DFT results

| Formula | Space group | Case | Functional | Remark | Total magnetic moment per atom [μB per atom] |
|---|---|---|---|---|---|
| SrSHBr | #186 | - | r²SCAN+rVV10 | - | 0.00 |
| GaFe2La2Ge2Si | #1 | - | r²SCAN | - | 0.00 |
| melilite-type ZnSr2Ge2O7 | - | - | r²SCAN | - | 0.00 |
| L12 Mn3Sb | #221 | - | r²SCAN | - | 0.79 |
| Pd2FeMg | #47 | - | LDA | not the ground state | 0.83 |
| CdI2-type SnSe2 | - | - | HSE06+D3 | - | 0.00 |
| NbVO4 | #35 | spins 120° spiral | LDA+U | - | 0.00 |
| Y2Bi | P4/nmm | - | r²SCAN+rVV10 | - | 0.11 |
| MnAc6Ge2S14 | #143 | - | r²SCAN+rVV10 | - | 0.22 |
| Al2Rh3Fe | #123 | -3% uniaxial strain along [100] | HISS | - | 0.71 |
| Sc3O | #164 | - | r²SCAN | the magnetic order is undecided | 0.45 |
| Nb3As4 | #194 | - | r²SCAN+rVV10 | - | 0.00 |
| AlRhNi8La2 | #65 | - | r²SCAN | - | 0.17 |
| PdKCl2F | #123 | - | r²SCAN | - | 0.00 |
| Pu3SrCs4O12 | #229 | - | r²SCAN | - | 0.30 |
| Sn5S | #51 | - | r²SCAN+rVV10 | - | 0.00 |
| In7Cu3TlTe12I | #146 | - | r²SCAN+rVV10 | - | 0.00 |
| IrMn3 | #139 | - | optB88-vdW | - | 0.30 |
| RuTi3 | #225 | (110) surface plane, 6.6 Å film | PBEsol | - | 0.18 |
| Sr3ThFe4Sn12 | Pm-3n | - | r²SCAN | - | 0.00 |
| Ir4NiLa2As3 | #115 | - | r²SCAN | - | 0.00 |
| BeZnSnGeP4 | I-4 | - | r²SCAN | - | 0.00 |
| C10H12CuN2O8S2 | #14 | - | r²SCAN+rVV10 | - | 0.03 |
| Sc3SbS2 | C2/c | - | r²SCAN | - | 0.00 |